Calculated properties

## Zr2PS [R3m]
r2SCAN meta-GGA results
cell volume V (hexagonal axes): 221.2 Å³
number of atoms in the cell: 12

## tetragonal silicon disulfide
r2SCAN meta-GGA results
unit cell volume: 268.2 Å³
number of atoms in the cell: 12
volume per atom: 22.35 Å³

## AuPt [Pmma]
DFT (PBEsol) results
unit cell volume (Z = 2): 64.11 Å³

## GeSSe [P3m1]
PBE+D3(BJ) results
cell volume (Z = 1): 62.40 Å³

## Sb2S2Te [C2/m]
r2SCAN+D3(BJ) results
volume of the conventional unit cell: 268.7 Å³
number of formula units Z: 2

## GaTeCl [Pnnm]
HSE06+D3 results
conventional cell volume (12 atoms): 333.1 Å³

## WMo3S8 [P-6m2]
GFN1-xTB (tight binding) results
remark: doubtful: it relaxed to a cell whose proportions differ from the given one's by over 8%
unit-cell volume: 210.7 Å³
number of formula units Z: 1

## ScB5N6 [P3m1]
MACE-MPA-0 (machine-learned potential) results
unit cell volume (12 atoms): 85.76 Å³

## PdCuAg2Cl6 [P1]
r2SCAN+U+rVV10 results
unit cell volume (Z = 1): 223.6 Å³

## C14H14N4Se4 [P-1]
r2SCAN+D3(BJ) results
volume of the unit cell: 414.6 Å³
number of atoms in the cell: 36

## Zn2FeZr3 [P4/mmm]
DFT-LDA results
unit-cell volume: 98.53 Å³
number of formula units Z: 1

## RuLaSbO6 [P312]
PBE0 results
cell volume: 123.8 Å³
number of formula units Z: 1
volume per atom: 13.75 Å³